Na3BP2 (P21/c, no. 14), point defect P_i, at the chemical potential limit most favorable to the defect by r2SCAN with HSE06 band edges -> formation energy ΔE_f with the Fermi level at the center of the bandgap 1.64 eV
petedunnite (CaZnSi2O6), point defect Al_Zn, at the chemical potential limit most favorable to the defect by r2SCAN with HSE06 band edges -> formation energy ΔE_f with the Fermi level at the center of the bandgap -0.34 eV
AgInSeS (Cc), N on Se's site, in the growth that favours it most by r2SCAN+rVV10 with HSE06 band edges -> formation energy ΔE_f with the Fermi level at the center of the bandgap 3.58 eV
half-Heusler YPdSb (F-43m), Sn on Sb's site, in the growth that favours it most by r2SCAN with HSE06 band edges (remark: Its formation energy is below zero at every Fermi level, so either the crystal takes up this defect in bulk, or a competing phase that would limit it isn't listed) -> formation energy ΔE_f with the Fermi level at the center of the bandgap -0.31 eV
BeGeP2 (I-42d, no. 122), point defect Ge_P, at the chemical potential limit most favorable to the defect by r2SCAN with HSE06 band edges -> formation energy ΔE_f with the Fermi level at the center of the bandgap 1.13 eV
Ba2AgSi3 (Fddd, no. 70), point defect N_Si, 16f (0.12, 0.47, 0.12), growth conditions giving the lowest defect formation energy by r2SCAN with HSE06 band edges -> formation energy ΔE_f with the Fermi level at the center of the bandgap 2.26 eV
Mg2HgCdSe4 (I-42m, no. 121), point defect V_Cd, at the chemical potential limit most favorable to the defect by r2SCAN+rVV10 with HSE06 band edges (remark: further charges may be stable) -> formation energy ΔE_f with the Fermi level at the center of the bandgap 1.85 eV
HgCd3S4 (P-43m, no. 215), point defect S_i, at the chemical potential limit most favorable to the defect by r2SCAN+rVV10 with HSE06 band edges -> formation energy ΔE_f with the Fermi level at the center of the bandgap 1.51 eV
MgSeO3 (Pnma, no. 62), point defect Li_Mg, at the chemical potential limit most favorable to the defect by r2SCAN with HSE06 band edges (remark: further charges may be stable) -> formation energy ΔE_f with the Fermi level at the center of the bandgap -0.21 eV
Rb3GePSe7 (P-1, no. 2), point defect V_Ge, at the chemical potential limit most favorable to the defect by r2SCAN+rVV10 with HSE06 band edges (remark: further charges may be stable) -> formation energy ΔE_f with the Fermi level at the center of the bandgap 0.94 eV
weberite-type Ca2Sb2O7, point defect Si_Sb, defect at 4d (0.25, 0.25, 0.75), synthesis conditions under which it forms most readily by r2SCAN with HSE06 band edges (remark: further charges may be stable) -> formation energy ΔE_f with the Fermi level at the center of the bandgap 1.81 eV
Cu2CdSiSeS3 (Cm), In on Cd's site, in the growth that favours it most by r2SCAN with HSE06 band edges -> formation energy ΔE_f with the Fermi level at the center of the bandgap 0.50 eV
Sm(SeO3)Cl (Pnma, no. 62), point defect Hf_Sm, Δμ from equilibrium with the host's decomposition products by r2SCAN with HSE06 band edges (remark: further charges may be stable) -> formation energy ΔE_f with the Fermi level at the center of the bandgap 1.83 eV
SiAsTe3 (R-3, no. 148), point defect V_As, at the chemical potential limit most favorable to the defect by r2SCAN+rVV10 with HSE06 band edges (remark: From another starting structure this defect rearranged the whole cell, so a lower form exists, its energies are upper limits, and its levels may be wrong) -> formation energy ΔE_f with the Fermi level at the center of the bandgap -0.10 eV
RbYO2 (R-3m, no. 166), point defect Mg_Y, at the chemical potential limit most favorable to the defect by r2SCAN with HSE06 band edges -> formation energy ΔE_f with the Fermi level at the center of the bandgap 0.53 eV
Cd2Sn2AsP3 (C2, no. 5), point defect Sn_Cd, at the chemical potential limit most favorable to the defect by r2SCAN+rVV10 with HSE06 band edges (remark: further charges may be stable) -> formation energy ΔE_f with the Fermi level at the center of the bandgap 0.38 eV
Ga7BN8 (Cm, no. 8), point defect V_Ga, 4b (0.34 0.24 0.17), allowed μ_i giving the lowest defect E_form by r2SCAN with HSE06 band edges (remark: further charges may be stable) -> formation energy ΔE_f with the Fermi level at the center of the bandgap 5.92 eV
SrMg2N2 (P-3m1, no. 164), point defect S_N, at the chemical potential limit most favorable to the defect by r2SCAN with HSE06 band edges -> formation energy ΔE_f with the Fermi level at the center of the bandgap 1.77 eV
MgCd2Se2S (Cmc21, no. 36), point defect V_Mg, at the chemical potential limit most favorable to the defect by r2SCAN+rVV10 with HSE06 band edges -> formation energy ΔE_f with the Fermi level at the center of the bandgap 1.72 eV
BiTa7O19 (P-6c2, no. 188), point defect F_O, Wyckoff 12l, (x, y, z) = (0.42, 0.09, 0.65), allowed chemical potentials minimizing the defect's ΔH_f by r2SCAN with HSE06 band edges (remark: further charges may be stable) -> formation energy ΔE_f with the Fermi level at the center of the bandgap -0.41 eV
Bi3In5S12 (C2/m), S on Bi's site, site 4i at 0.32 0 0.77, in the growth that favours it most by r2SCAN with HSE06 band edges (remark: further charges may be stable) -> formation energy ΔE_f with the Fermi level at the center of the bandgap 1.00 eV
VRuAs (F-43m, no. 216), point defect Sn_As, at the chemical potential limit most favorable to the defect by r2SCAN with HSE06 band edges -> formation energy ΔE_f with the Fermi level at the center of the bandgap 0.99 eV
sulvanite Cu3NbS4, point defect P_S, at the chemical potential limit most favorable to the defect by r2SCAN with HSE06 band edges (remark: further charges may be stable) -> formation energy ΔE_f with the Fermi level at the center of the bandgap 1.14 eV
corundum-type Mg4Nb2O9, point defect Dy_Mg, 4d site at (1/3, 2/3, 0.31), at the chemical potential limit minimizing the defect formation energy by r2SCAN with HSE06 band edges (remark: further charges may be stable) -> formation energy ΔE_f with the Fermi level at the center of the bandgap 0.06 eV
PNF2 (Cmc21, no. 36), point defect O_N, at the chemical potential limit most favorable to the defect by r2SCAN+rVV10 with HSE06 band edges (remark: further charges may be stable) -> formation energy ΔE_f with the Fermi level at the center of the bandgap 1.84 eV
PtSi3As2 (P1, no. 1), point defect Ge_As, Wyck. 1a, frac. coords. 0.44 0.69 0.31, most defect-favoring growth limit by r2SCAN with HSE06 band edges -> formation energy ΔE_f with the Fermi level at the center of the bandgap 0.49 eV
SrB2S4 (P21/c, no. 14), point defect H_i, at the chemical potential limit most favorable to the defect by r2SCAN with HSE06 band edges -> formation energy ΔE_f with the Fermi level at the center of the bandgap 0.78 eV
GeAs2O4 (P21/c, no. 14), point defect F_O, Wyckoff 4e, fractional coordinates (0.17, 0.7, 0.52), defect formation energy minimized over allowed chemical potentials by r2SCAN with HSE06 band edges (remark: further charges may be stable) -> formation energy ΔE_f with the Fermi level at the center of the bandgap 1.17 eV
2H-SnS2, point defect F_S, at the chemical potential limit most favorable to the defect by r2SCAN+rVV10 with HSE06 band edges (remark: further charges may be stable) -> formation energy ΔE_f with the Fermi level at the center of the bandgap 0.17 eV
YPS4 (I41/acd, no. 142), point defect V_S, 32g position, fractional coordinates 0.09, 0.11, 0.0, growth environment where the defect forms most readily by r2SCAN with HSE06 band edges (remark: further charges may be stable) -> formation energy ΔE_f with the Fermi level at the center of the bandgap 0.89 eV
Y2Mo3O12 (P-421m, no. 113), point defect Eu_Y, at the chemical potential limit most favorable to the defect by r2SCAN with HSE06 band edges -> formation energy ΔE_f with the Fermi level at the center of the bandgap 0.06 eV
orthorhombic YF3, point defect F_i, at the chemical potential limit most favorable to the defect by r2SCAN with HSE06 band edges -> formation energy ΔE_f with the Fermi level at the center of the bandgap 0.38 eV